Formula & Symmetry & Functional & Result \\
\hline
Ca3Co4Ga2 & C2/m & DFT-r2SCAN & ⟨q_Bader⟩(Ca) 1.32 e; ⟨q_Bader⟩(Co) -0.73 e; ⟨q_Bader⟩(Ga) -0.51 e \\
FeRhGe & P4/nmm & DFT-r2SCAN & ⟨q_Bader⟩(Fe) 0.34 e; ⟨q_Bader⟩(Rh) -0.38 e; ⟨q_Bader⟩(Ge) 0.05 e \\
monoclinic RbSrSiO3(OH) & P2_1 & DFT-r2SCAN & ⟨q_Bader⟩(Rb) 0.84 e; ⟨q_Bader⟩(Sr) 1.67 e; ⟨q_Bader⟩(H) 0.62 e; ⟨q_Bader⟩(Si) 3.29 e; ⟨q_Bader⟩(O) -1.60 e \\
tetragonal calcium iridium palladium arsenide (Ca2Ir3PdAs4) & P-4m2 & DFT-r2SCAN & ⟨q_Bader⟩(Ca) 1.44 e; ⟨q_Bader⟩(Ir) -0.75 e; ⟨q_Bader⟩(Pd) -0.26 e; ⟨q_Bader⟩(As) -0.09 e \\
rhombohedral indium gallium fluoride (In3Ga2F9) & R-3c & DFT-r2SCAN & ⟨q_Bader⟩(In) 0.95 e; ⟨q_Bader⟩(Ga) 2.16 e; ⟨q_Bader⟩(F) -0.80 e \\
Hf(O2)(SO4) & Pnma & DFT-r2SCAN & ⟨q_Bader⟩(Hf) 2.84 e; ⟨q_Bader⟩(S) 4.20 e; ⟨q_Bader⟩(O) -1.17 e \\
tetragonal yttrium rhodium iridium germanide (YRhIrGe2) & P4/nmm & DFT-r2SCAN & ⟨q_Bader⟩(Y) 1.81 e; ⟨q_Bader⟩(Rh) -1.15 e; ⟨q_Bader⟩(Ir) -0.94 e; ⟨q_Bader⟩(Ge) 0.14 e \\
monoclinic Cu(H2PO2)2 & P2_1/c & r²SCAN+rVV10 & ⟨q_Bader⟩(Cu) 1.31 e; ⟨q_Bader⟩(H) -0.56 e; ⟨q_Bader⟩(P) 3.42 e; ⟨q_Bader⟩(O) -1.47 e \\
triclinic C18H12F4I2N2 & P-1 & r²SCAN+rVV10 & ⟨q_Bader⟩(C) 0.23 e; ⟨q_Bader⟩(H) 0.06 e; ⟨q_Bader⟩(N) -1.32 e; ⟨q_Bader⟩(I) 0.30 e; ⟨q_Bader⟩(F) -0.69 e \\
CrNi14Pt & P4/mmm & DFT-r2SCAN & ⟨q_Bader⟩(Cr) 0.79 e; ⟨q_Bader⟩(Ni) -0.01 e; ⟨q_Bader⟩(Pt) -0.67 e \\
monoclinic iron zirconium fluoride (Fe2ZrF8) & C2/m & r²SCAN+U & ⟨q_Bader⟩(Fe) 1.63 e; ⟨q_Bader⟩(Zr) 2.90 e; ⟨q_Bader⟩(F) -0.77 e \\
La3CuAu2In3 & P-62m & DFT-r2SCAN & ⟨q_Bader⟩(La) 1.49 e; ⟨q_Bader⟩(Cu) -0.65 e; ⟨q_Bader⟩(Au) -1.48 e; ⟨q_Bader⟩(In) -0.29 e \\
triclinic C16H24Cl2N2O4 & P-1 & r²SCAN+rVV10 & ⟨q_Bader⟩(C) 0.32 e; ⟨q_Bader⟩(H) 0.11 e; ⟨q_Bader⟩(O) -1.22 e; ⟨q_Bader⟩(N) -1.13 e; ⟨q_Bader⟩(Cl) -0.29 e \\
ZrTi4Zn & P4/mmm & DFT-r2SCAN & ⟨q_Bader⟩(Zr) -0.13 e; ⟨q_Bader⟩(Zn) -1.12 e \\
orthorhombic strontium copper phosphide (SrCu5P3) & Cmcm & DFT-r2SCAN & ⟨q_Bader⟩(Sr) 1.43 e; ⟨q_Bader⟩(Cu) 0.24 e; ⟨q_Bader⟩(P) -0.88 e \\
tetragonal ordered Hf0.2Ti0.8Fe & P4/mmm & DFT-r2SCAN & ⟨q_Bader⟩(Hf) 1.28 e; ⟨q_Bader⟩(Ti) 1.31 e; ⟨q_Bader⟩(Fe) -1.31 e \\
rhombohedral lithium calcium chromium nitride (Li3CaCrN3) & R-3 & DFT-r2SCAN & ⟨q_Bader⟩(Li) 0.86 e; ⟨q_Bader⟩(Ca) 1.48 e; ⟨q_Bader⟩(Cr) 1.29 e; ⟨q_Bader⟩(N) -1.78 e \\
tetragonal ordered Mg0.5Zn0.5Pd & P4/mmm & DFT-r2SCAN & ⟨q_Bader⟩(Mg) 1.58 e; ⟨q_Bader⟩(Pd) -1.02 e; ⟨q_Bader⟩(Zn) 0.45 e \\
LaYPd4Ga2 & Pmc21 & DFT-r2SCAN & ⟨q_Bader⟩(La) 1.50 e; ⟨q_Bader⟩(Y) 1.76 e; ⟨q_Bader⟩(Pd) -0.88 e; ⟨q_Bader⟩(Ga) 0.12 e \\
Sr2PdInO6 & P21/c & DFT-r2SCAN & ⟨q_Bader⟩(Sr) 1.63 e; ⟨q_Bader⟩(Pd) 1.62 e; ⟨q_Bader⟩(In) 1.98 e; ⟨q_Bader⟩(O) -1.14 e \\
SeICl & P1 & r²SCAN+rVV10 & ⟨q_Bader⟩(Se) 0.26 e; ⟨q_Bader⟩(I) 0.17 e; ⟨q_Bader⟩(Cl) -0.43 e \\
cubic potassium iridium oxide (KIrO3) & Pn-3 & DFT-r2SCAN & ⟨q_Bader⟩(K) 0.87 e; ⟨q_Bader⟩(Ir) 2.05 e; ⟨q_Bader⟩(O) -0.97 e \\
tetragonal Sc-Pt-Zn compound ScPt4Zn3 & I4/mmm & DFT-r2SCAN & ⟨q_Bader⟩(Sc) 1.68 e; ⟨q_Bader⟩(Pt) -0.85 e; ⟨q_Bader⟩(Zn) 0.57 e \\
tetragonal ordered ZrSiSe0.5S0.5 & P4mm & DFT-r2SCAN & ⟨q_Bader⟩(Zr) 1.76 e; ⟨q_Bader⟩(Si) -0.61 e; ⟨q_Bader⟩(Se) -1.08 e; ⟨q_Bader⟩(S) -1.20 e \\
trigonal calcium phosphide (Ca3P2) & P-3m1 & r²SCAN+rVV10 & ⟨q_Bader⟩(Ca) 1.41 e; ⟨q_Bader⟩(P) -2.11 e \\
triclinic Cu6MgOF11 & P1 & r²SCAN+U & ⟨q_Bader⟩(Cu) 1.29 e; ⟨q_Bader⟩(Mg) 1.79 e; ⟨q_Bader⟩(O) -1.13 e; ⟨q_Bader⟩(F) -0.77 e \\
tetragonal Sr-Ag-Ga-Al compound Sr2Ag3GaAl4 & P-4m2 & DFT-r2SCAN & ⟨q_Bader⟩(Sr) 1.37 e; ⟨q_Bader⟩(Ag) -1.67 e; ⟨q_Bader⟩(Ga) -1.04 e; ⟨q_Bader⟩(Al) 0.82 e \\
rhombohedral BS & - & r²SCAN+rVV10 & ⟨q_Bader⟩(B) 1.12 e; ⟨q_Bader⟩(S) -1.12 e \\
orthorhombic Ba-Mg-Ag compound BaMg2Ag3 & Cmcm & DFT-r2SCAN & ⟨q_Bader⟩(Ba) 1.27 e; ⟨q_Bader⟩(Mg) 1.40 e; ⟨q_Bader⟩(Ag) -1.35 e \\
tetragonal barium silver tin germanide (BaAg2SnGe) & P4/nmm & DFT-r2SCAN & ⟨q_Bader⟩(Ba) 1.29 e; ⟨q_Bader⟩(Ag) -0.40 e; ⟨q_Bader⟩(Sn) -0.09 e; ⟨q_Bader⟩(Ge) -0.40 e \\
Ca6In2NF & Fm-3m & DFT-r2SCAN & ⟨q_Bader⟩(Ca) 1.32 e; ⟨q_Bader⟩(In) -2.46 e; ⟨q_Bader⟩(N) -2.05 e; ⟨q_Bader⟩(F) -0.95 e \\
rhombohedral rubidium holmium sulfide (RbHoS2) & R-3m & r²SCAN+rVV10 & ⟨q_Bader⟩(Rb) 0.80 e; ⟨q_Bader⟩(Ho) 1.97 e; ⟨q_Bader⟩(S) -1.39 e \\